First-principles data

r2SCAN+rVV10 gives Sr3Cu2P2Se in R-3m a volume of the conventional unit cell (hexagonal axes, 24 atoms) of 544.6 Å³.
GGA-PBEsol predicts that CdMg₄O₆Zn in C2 has a unit cell volume (24 atoms) of 242.3 Å³.